Calculated properties

According to r2SCAN, Cu$_6$GeSe$_8$Ti in F-43m, No. 216 has an energy above hull of 49 meV/atom, a cohesive energy of 3.69 eV/atom, a states at Fermi level of 0.84 per eV per atom, an unenhanced Sommerfeld coefficient of 31.8 mJ/(mol K²) and a density of 5.53 g/cm³.
According to r2SCAN, AlHfZr$_2$ in P4/mmm, No. 123 has an energy above hull of 96 meV/atom, a cohesive energy of 5.54 eV/atom, a states at Fermi level of 0.98 per eV per atom, an unenhanced Sommerfeld coefficient of 9.24 mJ/(mol K²), a density of 7.57 g/cm³ and a formation energy with spin-orbit coupling of -0.213 eV/atom.
According to r2SCAN, K2SrCr3H12 in R-3m has an energy above hull of 27 meV/atom, a cohesive energy of 2.58 eV/atom, a states at Fermi level of 0.06 per eV per atom, an unenhanced Sommerfeld coefficient of 2.7 mJ/(mol K²) and a density of 2.55 g/cm³.
At the r2SCAN level, Hf3Mn2Au in P4/mmm shows an energy above hull of 130 meV/atom, a cohesive energy of 5.02 eV/atom, a states at Fermi level of 1.03 per eV per atom, an unenhanced Sommerfeld coefficient of 14.52 mJ/(mol K²), a density of 12.81 g/cm³ and a formation energy with spin-orbit coupling of -0.215 eV/atom.
At the r2SCAN level, Pd$_4$PtSn$_3$Sr$_2$ in P-4m2, No. 115 shows an energy above hull of 80 meV/atom, a cohesive energy of 4.22 eV/atom, a states at Fermi level of 0.52 per eV per atom, an unenhanced Sommerfeld coefficient of 12.2 mJ/(mol K²), a density of 8.60 g/cm³ and a formation energy with spin-orbit coupling of -0.665 eV/atom.
At the r2SCAN level, Sc2Fe2Ga2C in C2/m shows an energy above hull of 8 meV/atom, a cohesive energy of 4.84 eV/atom, a states at Fermi level of 0.40 per eV per atom, an unenhanced Sommerfeld coefficient of 6.65 mJ/(mol K²) and a density of 5.61 g/cm³.
At the r2SCAN level, Yb7Ni4Sn13 in P4/m shows an energy above hull of 0.0 meV/atom, a cohesive energy of 3.69 eV/atom, a states at Fermi level of 0.71 per eV per atom, an unenhanced Sommerfeld coefficient of 40.3 mJ/(mol K²), a density of 8.89 g/cm³ and a formation energy with spin-orbit coupling of -0.557 eV/atom.
At the r2SCAN level, Ga$_3$Mg$_3$Sc$_2$ in Pm, No. 6 shows an energy above hull of 70 meV/atom, a cohesive energy of 3.07 eV/atom, a states at Fermi level of 0.42 per eV per atom, an unenhanced Sommerfeld coefficient of 7.84 mJ/(mol K²) and a density of 4.07 g/cm³.
According to r2SCAN, Pt$_2$Sr$_4$Zn$_3$ in C2/m, No. 12 has an energy above hull of 60 meV/atom, a cohesive energy of 3.09 eV/atom, a states at Fermi level of 0.54 per eV per atom, an unenhanced Sommerfeld coefficient of 11.34 mJ/(mol K²), a density of 6.34 g/cm³ and a formation energy with spin-orbit coupling of -0.520 eV/atom.
At the r2SCAN level, AuBa$_3$Sn$_3$ in C2/m, No. 12 shows an energy above hull of 29 meV/atom, a cohesive energy of 3.56 eV/atom, a states at Fermi level of 0.40 per eV per atom, an unenhanced Sommerfeld coefficient of 6.65 mJ/(mol K²), a density of 6.33 g/cm³ and a formation energy with spin-orbit coupling of -0.804 eV/atom.
According to r2SCAN, Ag$_3$Pd in Pmmn, No. 59 has an energy above hull of 10 meV/atom, a cohesive energy of 3.24 eV/atom, a states at Fermi level of 0.25 per eV per atom, an unenhanced Sommerfeld coefficient of 2.32 mJ/(mol K²) and a density of 10.73 g/cm³.
According to r2SCAN, TaMoCo6 in P-6m2 has an energy above hull of 73 meV/atom, a cohesive energy of 5.23 eV/atom, a states at Fermi level of 0.57 per eV per atom, an unenhanced Sommerfeld coefficient of 10.64 mJ/(mol K²), a density of 11.12 g/cm³ and a formation energy with spin-orbit coupling of 0.010 eV/atom.